First-principles data

When CuGaSeS [I212121] is calculated with Slack's formula on r2SCAN's elastic constants, the lattice thermal conductivity at 300 K from the Slack model is 4.5 W/mK.